Compound, Space group, Case, Theory, Remark, Result
RbDyS2, #166, dysprosium antisite on the rubidium site, r2SCAN+rVV10 with HSE06 band edges, further charges may be stable; 4f levels left out, (+/2+) defect level above the top of the valence band 2.69 eV; (+/2+) defect level below the bottom of the conduction band 0.50 eV
NiIn2Se4, #1, at 600 K, r2SCAN+rVV10, -, force from third-order IFCs as % of that from second-order IFCs at classical thermal displacements 30; percentage contribution of four-phonon processes to the scattering of heat-carrying phonons 18; percentage contribution of tunneling to thermal conductivity 12
TiCoIn, Cmcm, -, r2SCAN, -, Fermi-level DOS projected onto Ti 3d orbitals (per eV per Ti atom) 0.40; Fermi-level DOS projected onto Co 3d orbitals (per eV per Co atom) 0.26; Fermi-level DOS projected onto In 5s orbitals (per eV per In atom) 0.058; Fermi-level DOS projected onto In 5p orbitals (per eV per In atom) 0.26
Mg2Pt2Ga3, #12, -, r2SCAN, -, shear modulus G 50.2 GPa; E-modulus 130 GPa; Poisson coefficient 0.30; ρ 9.01 g/cm³; K 105 GPa; universal anisotropy 0.80
K2Ge(IO3)6, #148, at 300 K, r2SCAN, -, force from third-order IFCs as % of that from second-order IFCs at classical thermal displacements 16; percentage contribution of four-phonon processes to the scattering of heat-carrying phonons 7; percentage contribution of tunneling to thermal conductivity 23
Ba5Sb2OSe, #123, -, HSE06, without LO-TO splitting, highest optical phonon frequency at Γ 225 cm^-1
CrN2, P-6m2, -, r2SCAN with spin–orbit coupling, "The undoped crystal's own electrons and holes change the coefficient by 10 μV/K or more up to 10¹⁸ per cm³ at 600 K and up to 10¹⁹ at 900 K, and the second set's often at heavier doping and lower temperature too. Those values hang on the gap, and on giving electrons and holes the same relaxation time. r2SCAN usually makes a gap too narrow. HSE06 gives these bands a gap of 0.47 eV", ratio of electrical conductivity to relaxation time at 300 K without doping 5.1e-05 ×10¹⁸ per Ω m s; ratio of electrical conductivity to relaxation time at 600 K without doping 0.032 ×10¹⁸ per Ω m s; ratio of electrical conductivity to relaxation time at 900 K without doping 0.38 ×10¹⁸ per Ω m s
Gd3Au5O12, P-1, -, HSE06, -, volume 13 Å³/atom
Ba2Mg12Zn7, #174, -, r2SCAN, -, Fermi-level DOS projected onto Ba 5d orbitals (per eV per Ba atom) 0.95; Fermi-level DOS projected onto Zn 3d orbitals (per eV per Zn atom) 0.004
C10H9ClN2O4, #4, -, HSE06, -, theoretical electronic band gap 3.2 eV
GaSn5, #65, -, r2SCAN, -, minimum Ga–Sn interatomic distance 2.99 Å; Sn–Sn nearest-neighbor distance 3.27 Å
MnAg2, #129, on the lattice of TiAg2, HSE06, -, theoretical electronic band gap 0.0 eV
Mg5AgIn4, #123, -, r2SCAN, -, mean atoms-in-molecules (AIM) basin volume for Mg 7.8 Å3; mean atoms-in-molecules (AIM) basin volume for Ag 32.4 Å3; mean atoms-in-molecules (AIM) basin volume for In 36.7 Å3
CaAuBr4, P21/c, -, r2SCAN+rVV10, -, "CB effective mass mn* within the layers 13 m_0; DOS effective mass md* of the conduction band 10 m_0; effective DOS Nc (T = 300 K) 8.3e+20 cm^-3; energy distance to the next-lowest conduction band with the same spin orientation 0.00 eV; mh 4.2 m_0; in-plane hole effective mass m*h,∥ 5.5 m_0"
RbPSe2S, #71, -, r2SCAN+rVV10, -, minimum P–Se interatomic distance 2.13 Å; minimum P–S interatomic distance 2.15 Å; minimum Rb–Se interatomic distance 3.61 Å
BaPt2Au4, #139, -, r2SCAN, -, DOS at EF 0.40 per eV per atom
Sr2ZrGeO6, #225, hole carriers, r2SCAN with spin–orbit coupling, -, absolute Seebeck coefficient S(T = 900 K) at doping level N = 1e+18 cm⁻³ 841 uV/K; absolute Seebeck coefficient S(T = 900 K) at doping level N = 1e+19 cm⁻³ 643 uV/K; absolute Seebeck coefficient S(T = 900 K) at doping level N = 1e+20 cm⁻³ 445 uV/K; absolute Seebeck coefficient S(T = 900 K) at doping level N = 1e+21 cm⁻³ 247 uV/K
Lu2ZnPtO6, #12, -, MS2, -, theoretical minimum direct band gap 2.250 eV
Nb2WMo2, I4/mmm, -, PET-OMat-S (machine-learned potential), without LO-TO splitting, highest optical phonon frequency at Γ 247 cm^-1
BaTiTeO6, #149, hole carriers, HSE06 with spin–orbit coupling, -, (PF/τ)_max (300 K) 15 ×10¹⁰ W/(m K² s); (PF/τ)_max (600 K) 20 ×10¹⁰ W/(m K² s); (PF/τ)_max (900 K) 21 ×10¹⁰ W/(m K² s)
BaAuF6, #2, -, r2SCAN, -, magnitude of ms(Au) with SOC 0.39 Bohr magnetons
ZnFeO(BO3), #26, -, HSE06, -, theoretical smallest direct gap 3.16 eV
BaTiPdAs2, #119, -, r2SCAN, -, distance to the convex hull 0.0 meV per atom; cohesive energy Ec 4.44 eV/atom; ρ 6.36 g/cm³
ZnBe4Te5, #119, temperature: 300, "Boltzmann equation in PET-MAD, on a structure that the potential relaxed and DFT didn't", -, "directionally averaged lattice contribution to the thermal conductivity at 300 K (MLFF + BTE) 27.57 W m-1 K-1; lattice contribution to the thermal conductivity at 300 K, maximum over all directions (Boltzmann transport, machine-learnt potential) 32.34 W m-1 K-1; LTC in the most thermally resistive direction at 300 K from the phonon Boltzmann equation with MLIP force constants 18.04 W m-1 K-1; lattice thermal conductivity anisotropy ratio κ_max/κ_min at 300 K (BTE, machine-learned potential) 1.79; MLIP-BTE average κ_lat at 300 K with no isotope scattering 32.85 W m-1 K-1; phonon ⟨Γ/ω⟩ at 300 K (MLIP, BTE) 0.47 %"